Simulation summary

Q: What does r²SCAN give for AgIrTeO6 (P-31c)?
A: The modulus of rigidity (G) is 30.4 GPa, the E-modulus is 81.7 GPa, the Poisson ratio (ν) is 0.34, the density ρ is 7.50 g/cm3, the B is 64.6 GPa and the universal anisotropy index A^U is 4.2.